DFT results

Ba3MgAu5 (Pmmn) by DFT (r2SCAN) → conventional cell volume (18 atoms) 522.9 Å³, volume per atom 29.05 Å³
AgAuGa2Te8 (P-1) by hybrid DFT (HSE06) (remark: doubtful: it relaxed to a cell whose proportions differ from the given one's by over 8%) → unit cell volume 354.5 Å³, number of atoms in the cell 12
SrPbSb2O4Cl2 (Amm2) by HISS+SOC → unit-cell volume 372.3 Å³, number of atoms in the cell 20, volume per atom 18.61 Å³
monoclinic Ce2 Cl2 I3 (#12) by r²SCAN+U → cell volume V 509.6 Å³, number of atoms in the cell 14
trigonal As1 Ba1 O6 Sb1 (#149) by hybrid DFT (HSE06) → cell volume V 131.4 Å³, number of formula units Z 1
Pb4SnSe4Te (R3m) by GFN1-xTB (tight binding) → conventional cell volume (hexagonal axes) 777.0 Å³, number of atoms in the cell 30
NiCoSnS4 (P4122) by r²SCAN+rVV10 → cell volume (Z = 4) 512.7 Å³, volume per atom 18.31 Å³
tetragonal As1 In1 Mn2 Te1 (#107) by DFT (r2SCAN) → unit cell volume 262.5 Å³, number of atoms in the cell 10
tetragonal N1 Pt1 Sc1 Ti2 (#140) by DFT (r2SCAN) → cell volume V 288.8 Å³, number of formula units Z 4
orthorhombic Ag3 F2 Se1 (#71) by r²SCAN+SOC → unit-cell volume 201.1 Å³, number of atoms in the cell 12
rhombohedral Cd2 O1 Se1 (#166) by DFT-PBEsol → unit cell volume (hexagonal axes, Z = 3) 208.4 Å³
Si2CO6 (I41/amd) by r²SCAN+rVV10 → unit cell volume 964.8 Å³, number of atoms in the cell 72